DFT results

Formula, Case, Functional, Remark, Result
melt-quenched amorphous Ga0.4O0.6, "Fe-for-Ga substitution, average over sites, Fermi level at the valence band maximum, μ_Fe from bcc Fe and μ_Ga from alpha-Ga", r2SCAN meta-GGA, the same calculation in HSE06 failed its lab check; a learned potential made the glass; only 2 of 6 sites gave a value, defect formation energy (q = -2) 8.05 eV
melt-quenched amorphous Ti0.3333O0.6667, "N-for-O substitution, site mean, εF = ε_VBM, chemical potentials taken from the total energies of the N2 and O2 molecules", r2SCAN meta-GGA, the same calculation in HSE06 failed its lab check; a learned potential made the glass, defect formation energy (q = +1) 3.11 eV; defect formation energy (q = 0) 5.06 eV; defect formation energy (q = -1) 6.26 eV
amorphous In2O3, "Zr on In's site, mean over sites, Fermi level at the valence band's top, against ω-Zr and tetragonal In", r2SCAN meta-GGA, the same calculation in HSE06 failed its lab check; a learned potential made the glass, defect formation energy (q = +1) -6.97 eV
amorphous La2Hf2O7, "O vacancy, mean over sites, Fermi level at the valence band's top, against O2 molecules", HSE06 hybrid DFT, this method failed its lab check; a learned potential made the glass, defect formation energy (q = +2) -1.58 eV; defect formation energy (q = +1) 2.19 eV; defect formation energy (q = 0) 6.28 eV; defect formation energy (q = -1) 10.88 eV; defect formation energy (q = -2) 15.66 eV
melt-quenched amorphous Sc0.4O0.6, "Cl-for-O substitution, site mean, εF = ε_VBM, chemical potentials taken from the total energies of the Cl2 and O2 molecules", HSE06 hybrid DFT, this method failed its lab check; a learned potential made the glass, defect formation energy (q = +1) -0.29 eV
melt-quenched amorphous Ta0.2857O0.7143, "Sb-for-Ta substitution, average over sites, Fermi level at the valence band maximum, referenced to rhombohedral Sb and body-centred cubic Ta", r2SCAN meta-GGA, the same calculation in HSE06 failed its lab check; a learned potential made the glass, defect formation energy (q = +1) 5.92 eV; defect formation energy (q = 0) 6.10 eV; defect formation energy (q = -1) 9.05 eV; defect formation energy (q = -2) 10.86 eV
amorphous InGaZnO4, "interstitial Na, mean over sites, Fermi level at the valence band's top, against bcc Na", r2SCAN meta-GGA, the same calculation in HSE06 failed its lab check; a learned potential made the glass, defect formation energy (q = +1) -3.15 eV
melt-quenched amorphous Si0.3333O0.6667, "N-for-O substitution, site mean, εF = ε_VBM, chemical potentials taken from the total energies of the N2 and O2 molecules", HSE06 hybrid DFT, this method failed its lab check; a learned potential made the glass; HSE06 spreads holes too much in silica, defect formation energy (q = +1) 4.19 eV; defect formation energy (q = 0) 5.38 eV; defect formation energy (q = -1) 9.21 eV
amorphous ZrSiO4, "H on O's site, mean over sites, Fermi level at the valence band's top, against H2 molecules and O2 molecules", HSE06 hybrid DFT, this method failed its lab check; a learned potential made the glass, defect formation energy (q = +1) 0.96 eV
melt-quenched amorphous Y0.4O0.6, "La-for-Y substitution, averaged across sites, EF - E_VBM = 0 eV, reservoirs: dhcp La metal and hcp Y metal", r2SCAN meta-GGA, the same calculation in HSE06 failed its lab check; a learned potential made the glass, defect formation energy (q = +1) 0.53 eV; defect formation energy (q = 0) 0.68 eV; defect formation energy (q = -1) 4.59 eV
melt-quenched amorphous La0.4O0.6, "Al interstitial defect, average over defect sites, EF − E_VBM = 0 eV, fcc Al reference", r2SCAN meta-GGA, the same calculation in HSE06 failed its lab check; a learned potential made the glass, defect formation energy (q = +3) -8.59 eV; defect formation energy (q = +2) -5.47 eV; defect formation energy (q = +1) -2.23 eV
melt-quenched amorphous Nb0.2857O0.7143, "Al-for-Nb substitution, site-mean value, Fermi energy at the valence band edge, chemical potentials from face-centered cubic aluminum and body-centered cubic niobium", r2SCAN meta-GGA, the same calculation in HSE06 failed its lab check; a learned potential made the glass, defect formation energy (q = 0) 3.13 eV; defect formation energy (q = -1) 4.52 eV; defect formation energy (q = -2) 4.98 eV
amorphous Si2N2O, "H on O's site, mean over sites, Fermi level at the valence band's top, against H2 molecules and O2 molecules", HSE06 hybrid DFT, this method failed its lab check in oxides; a learned potential made the glass, defect formation energy (q = +1) 3.38 eV; defect formation energy (q = 0) 6.01 eV; defect formation energy (q = -1) 8.27 eV
melt-quenched amorphous Zr0.1818Al0.1818O0.6364, "Ge-for-Al substitution, avg. over sites, EF = 0 at the VBM, references Ge (elemental) and Al (fcc, A1)", r2SCAN meta-GGA, the same calculation in HSE06 failed its lab check; a learned potential made the glass, defect formation energy (q = +1) 2.05 eV; defect formation energy (q = 0) 5.77 eV; defect formation energy (q = -1) 8.16 eV
amorphous LaAlO3, "H on O's site, mean over sites, Fermi level at the valence band's top, against H2 molecules and O2 molecules", HSE06 hybrid DFT, this method failed its lab check; a learned potential made the glass, defect formation energy (q = +1) 1.10 eV
melt-quenched amorphous Al0.4286N0.1429O0.4286, "Al self-interstitial, average over defect sites, EF − E_VBM = 0 eV, fcc Al reference", r2SCAN meta-GGA, the same calculation in HSE06 failed its lab check in oxides; a learned potential made the glass, defect formation energy (q = +3) -5.35 eV; defect formation energy (q = +2) -2.95 eV; defect formation energy (q = +1) -0.66 eV
melt-quenched amorphous Hf0.1667Si0.1667O0.6667, "C-for-Si substitution, mean of the sampled sites, Fermi energy at the valence band edge, relative to graphite and silicon", r2SCAN meta-GGA, the same calculation in HSE06 failed its lab check; a learned potential made the glass, defect formation energy (q = +1) 5.09 eV; defect formation energy (q = 0) 5.16 eV; defect formation energy (q = -1) 9.31 eV; defect formation energy (q = -2) 12.44 eV